First-principles data

* K3Pt2O4 (potassium platinum oxide) [Cmcm]: DFT (r2SCAN) energy above hull 0.0 meV/atom, cohesive energy 4.02 eV/atom, density 5.86 g/cm³, formation energy with spin-orbit coupling -1.217 eV/atom
* Y5BTe4 [I4]: r²SCAN+rVV10 reflectance (450 nm) 28 %, reflectance (550 nm) 28 %, reflectance (633 nm) 27 %, reflectance (650 nm) 27 %
* Rb2PbO3 (rubidium lead oxide) [Pnma]: DFT (r2SCAN) bulk over shear modulus 2.40, longitudinal sound speed 3.43 km/s, transverse sound speed 1.77 km/s, mean sound speed 1.99 km/s, Debye temperature 217 K, minimum lattice thermal conductivity 0.52 W/(m K)
* Hf2TiTe6 [P-3m1]: HSE06+D3(BJ) formation energy -0.9 eV per atom
* AuGaCr4S8 (gold gallium chromium sulfide) [F-43m]: DFT (r2SCAN) bulk over shear modulus 2.40, longitudinal sound speed 5.60 km/s, transverse sound speed 2.90 km/s, mean sound speed 3.25 km/s, Debye temperature 367 K, minimum lattice thermal conductivity 0.92 W/(m K)
* Sr3FeN3 (strontium iron nitride) [Cmcm], at 300 K: DFT (r2SCAN) frequency below which heat is carried in 100 nm grains (50%) 69 cm-1, frequency below which heat is carried in 100 nm grains (90%) 163 cm-1
* MgSc6S8 (magnesium scandium sulfide) [Fm-3m]: DFT (r2SCAN) plasma frequency 4.54 eV, rms Fermi velocity 7.43 ×10⁵ m/s, resistivity times mean free path 18.0 ×10⁻¹⁶ Ω m²
* ScFeSi (scandium iron silicide) [Pnma], (100) surface, Sc-terminated, with Fe beneath: DFT (r2SCAN) tensile surface stress averaged over directions 1.2 N/m
* AsS [C2/m]: r²SCAN+rVV10 formation energy -0.1 eV per atom; vs measured: AsS (α, realgar, P21/c): formation enthalpy -31.8 kJ/mol (298.15 K)
* Cu6Hf2TaAs6 (copper hafnium tantalum arsenide) [P-31m], +3% biaxial strain in the (11-20) plane, other dimensions held: DFT-PBEsol density of states within about 0.4 eV of the Fermi level 0.385 states/eV per atom, energy relative to the unstrained cell 24.72 meV/atom, mean in-plane stress, positive in tension 7.569 GPa
* amorphous Si42.86N57.14, K in an interstitial position, mean over sites: DFT (r2SCAN) (remark: the same calculation in HSE06 failed its lab check in oxides; a learned potential made the glass) transition level above valence band (+1/0) 1.98 eV
* C20H22Ag2F12O4S4 [P-1]: r²SCAN+rVV10 elastic constant (C24) -1.0 GPa, elastic constant (C25) 0.1 GPa, elastic constant (C26) -0.7 GPa, elastic constant (C34) -1.5 GPa, elastic constant (C35) -3.4 GPa, elastic constant (C36) 0.5 GPa
* Cd2MgS2Te [P3m1]: DFT (r2SCAN) lowest optical phonon at the zone centre (negative if imaginary) 32.83 cm⁻¹, mean lattice thermal conductivity at 300 K 6.050 W/(m K), lattice thermal conductivity across the c axis at 300 K 6.987 W/(m K), lattice thermal conductivity along the c axis at 300 K 4.176 W/(m K), mean lattice thermal conductivity at 300 K with a single isotope of each element 6.236 W/(m K)
* Hf-Fe compound Hf2Fe [I4/mcm]: DFT (r2SCAN) sizes of spin moments (with spin-orbit coupling, Fe) 1.07 μB
* Mg-In-Bi compound MgIn15Bi4 [P4/mmm]: r²SCAN+rVV10 states at Fermi level with spin-orbit coupling 0.44 per eV per atom
* HfPt5Al [P4/mmm], Ni substituting for Pt (11-fold site), 1 in 20: DFT (LDA) density of states within about 0.4 eV of the Fermi level 0.396 states/eV per atom